DFT results

Na2Th4P5 in P-3m1 by r2SCAN+rVV10 → cell volume V (11 atoms) 270.4 Å³
CaPd2As2 in I4/mmm by r2SCAN meta-GGA → unit cell volume (Z = 2) 189.3 Å³, volume per atom 18.93 Å³
FrMgSbTe3 in P21/m by r2SCAN+rVV10 → volume of the unit cell (12 atoms) 477.4 Å³
Cd2Fe3Si in R-3m by HSE06 hybrid DFT → unit cell volume (hexagonal axes) 278.2 Å³, number of formula units Z 3, volume per atom 15.46 Å³
Ru2Ni2Cu in P-3m1 by HSE06 hybrid DFT → unit-cell volume 60.72 Å³, number of formula units Z 1
Nb5Ga in Cmmm by r2SCAN meta-GGA → cell volume 209.8 Å³, number of atoms in the cell 12
RbScF2Cl2 in P4/mmm by r2SCAN meta-GGA → unit-cell volume 139.9 Å³, number of formula units Z 1, volume per atom 23.32 Å³
LaMgAg2 in P63/mmc by r2SCAN meta-GGA → volume of the unit cell 192.8 Å³, number of formula units Z 2
Tl4O4ClFI2 in Fmm2 by r2SCAN+rVV10 → cell volume (48 atoms) 1077 Å³, volume per atom 22.44 Å³
CaBeO4 in P21/c by DFT (PBEsol) → unit cell volume 111.3 Å³, number of formula units Z 2, volume per atom 9.279 Å³
WHfC2 in P-6m2 by PET-MAD-S 1.6 (machine-learned potential) → cell volume (4 atoms) 52.74 Å³, volume per atom 13.18 Å³
NiCoGeO4 in Imma by r2SCAN+U → cell volume (Z = 4) 284.5 Å³
TiAu8 in I4/mmm by DFT (PBEsol) → volume of the conventional unit cell 303.1 Å³, number of formula units Z 2
antifluorite Li2Te in Fm-3m by DFT (PBEsol) → unit cell volume (Z = 4) 268.0 Å³
NaYBr4 in P2/c by r2SCAN meta-GGA → cell volume (Z = 2) 390.6 Å³
Li2HfF6 (lithium hexafluorohafnate) in P-31m by r2SCAN meta-GGA → cell volume V 97.74 Å³, number of formula units Z 1, volume per atom 10.86 Å³
TaS2 in R-3m by vdW-DF-cx → volume of the conventional unit cell (hexagonal axes, Z = 3) 171.2 Å³
Rb3ScI6 in Fm-3m by SevenNet-0 (machine-learned potential) → unit-cell volume 2088 Å³, number of formula units Z 4
Cu2AuGaS4 in I-42m by DFT (PBEsol) → unit-cell volume 299.2 Å³, number of atoms in the cell 16
LaLuO3 (lanthanum lutetium oxide) in R3c by r2SCAN meta-GGA → cell volume V (hexagonal axes, Z = 6) 450.0 Å³
A15 Ta3Si in Pm-3n by MACE-MPA-0 (machine-learned potential) → unit cell volume (8 atoms) 129.8 Å³
Ba4Ga in I4/m by DFT (PBEsol) → unit cell volume (Z = 2) 464.2 Å³
Ta4Nb4Rh in I4/mmm by r2SCAN meta-GGA → cell volume 313.2 Å³, number of atoms in the cell 18
GaSb (gallium antimonide) in P42/mnm by DFT (PBEsol) → unit cell volume 241.3 Å³, number of formula units Z 4
NbZrO4 in P-4m2 by DFT (PBE) → unit cell volume (Z = 1) 66.90 Å³, volume per atom 11.15 Å³
ZrRu5Si4 in P4/mmm by r2SCAN meta-GGA → unit cell volume (10 atoms) 133.2 Å³
AgIn6Bi in P4/mmm by r2SCAN+SOC → unit cell volume (Z = 1) 207.5 Å³
Li2ZnSiSe4 in I-4 by HSEsol → unit cell volume (16 atoms) 355.0 Å³
AgInTe2 (silver indium telluride) in I-42d by MACE-MPA-0 (machine-learned potential) → cell volume 561.4 Å³, number of atoms in the cell 16
InTe (indium monotelluride) in I4/mcm by r2SCAN meta-GGA → unit-cell volume 1009 Å³, number of atoms in the cell 32, volume per atom 31.54 Å³
Ti3Co2Ag3 in P-62m by EAM (force field) → volume of the unit cell (8 atoms) 130.4 Å³, volume per atom 16.30 Å³
TiMo2Sn in P4/nmm by r2SCAN meta-GGA → cell volume 148.8 Å³, number of atoms in the cell 8